{"formula": "zinc-blende InP", "xc": "PBE+D3(BJ)", "unit cell volume [Å³]": 207.6, "number of atoms in the cell": 8}
{"formula": "GaAl4N5", "sg": "Imm2", "xc": "PBEsol", "volume of the unit cell [Å³]": 213.1, "number of formula units Z": 2, "volume per atom [Å³]": 10.66}
{"formula": "InAl4BN6", "sg": "P3m1", "xc": "PET-OMat-S (machine-learned potential)", "cell volume V [Å³]": 128.7, "number of atoms in the cell": 12}
{"formula": "HfMoFe4Ga2", "sg": "P4/mmm", "xc": "r²SCAN", "volume of the unit cell [Å³]": 108.9, "number of atoms in the cell": 8, "volume per atom [Å³]": 13.61}